r2SCAN gives ScZr5Ir6 (C2/m, No. 12) a reflectance (450 nm) of 45 %, a reflectance (550 nm) of 54 %, a reflectance (633 nm) of 57 % and a reflectance (650 nm) of 58 %.
r2SCAN gives NbNi4Pt (F-43m, No. 216) a reflectance (450 nm) of 63 %, a reflectance (550 nm) of 62 %, a reflectance (633 nm) of 63 % and a reflectance (650 nm) of 63 %.